When Sc4AuCu2Zn (R-3m, No. 166) is calculated with r²SCAN+SOC, the unit cell volume (hexagonal axes, 24 atoms) is 430.8 Å³. We ran HSE06 on cubic spinel Zn2GeO4 (Fd-3m, No. 227) and found that its conventional cell volume (56 atoms) is 580.2 Å³. When In4AlGa3N7P (Pm) is calculated with PET-MAD-S 1.6 (machine-learned potential), the unit cell volume (16 atoms) is 226.6 Å³ and the volume per atom is 14.16 Å³. We ran HSE06 on CaPoF6 (Fm-3m, No. 225) and found that its unit cell volume (Z = 4) is 681.0 Å³. We ran GGA-PBEsol on BaSrTi2O6 (P4/mmm, No. 123) and found that its cell volume (10 atoms) is 121.5 Å³. When MgAg6Al (P4/mmm, No. 123) is calculated with PET-MAD-S 1.6 (machine-learned potential), the cell volume V is 137.3 Å³ and the number of atoms in the cell is 8. We ran r²SCAN+U on Y6Cu11O24 (P-1, No. 2) and found that its volume of the unit cell is 454.3 Å³ and its number of formula units Z is 1. When TiPd5Si (P4/mmm, No. 123) is calculated with r²SCAN, the unit cell volume is 104.5 Å³ and the number of atoms in the cell is 7. When Sc2MgCo9 (R-3m, No. 166) is calculated with r²SCAN, the unit cell volume (hexagonal axes, Z = 3) is 477.7 Å³. When Ta5Nb2W5 (C2/m, No. 12) is calculated with r²SCAN, the unit cell volume is 406.6 Å³ and the number of atoms in the cell is 24. We ran GGA-PBEsol on scheelite-type HfSiO4 (I41/a) and found that its cell volume V is 231.0 Å³ and its number of atoms in the cell is 24. We ran HSE06 on In6TeO12 (R-3) and found that its unit cell volume (hexagonal axes, Z = 3) is 698.2 Å³. We ran r²SCAN+U on Gd7LuV8F48 (Fm-3m) and found that its cell volume V (Z = 4) is 4564 Å³. When Ba5(O2)4(OH)2 (C2) is calculated with r²SCAN, the unit cell volume is 537.5 Å³, the number of atoms in the cell is 34 and the volume per atom is 15.81 Å³. When tetragonal Ba2YTaO6 is calculated with HSE06, the unit cell volume (Z = 2) is 300.0 Å³. We ran GGA-PBEsol on Hg2Zn3Se5 (Imm2, No. 44) and found that its cell volume V is 494.1 Å³ and its number of formula units Z is 2. When Sn2WReS8 (Pmm2) is calculated with PET-OMat-S (machine-learned potential) (remark: doubtful: the cells may differ in a second way, such as a distortion that only some of them made, so their differences needn't come from the stated change), the conventional cell volume is 256.8 Å³ and the number of atoms in the cell is 12. When SrCaSc2O5 (C2/m, No. 12) is calculated with r²SCAN, the unit cell volume is 464.4 Å³, the number of atoms in the cell is 36 and the volume per atom is 12.90 Å³. When Zr6BAs2 (P-62m, No. 189) is calculated with r²SCAN, the volume of the conventional unit cell is 169.0 Å³, the number of formula units Z is 1 and the volume per atom is 18.78 Å³. When Y3BiO7 (P-1, No. 2) is calculated with r²SCAN, the cell volume (22 atoms) is 304.5 Å³. When InSc3O6 (R-3, No. 148) is calculated with r²SCAN, the volume of the unit cell (hexagonal axes) is 379.7 Å³ and the number of atoms in the cell is 30. We ran r²SCAN+U on NiF3 (R-3, No. 148) and found that its volume of the conventional unit cell (hexagonal axes) is 257.0 Å³ and its number of formula units Z is 6. When Sr2Bi2O7 (Imma, No. 74) is calculated with GGA-PBEsol, the conventional cell volume is 663.1 Å³ and the number of formula units Z is 4. We ran SevenNet-l3i5 (machine-learned potential) on Ba4Mg2P3Cl3 (C2/m, No. 12) and found that its conventional cell volume (24 atoms) is 761.1 Å³ and its volume per atom is 31.71 Å³.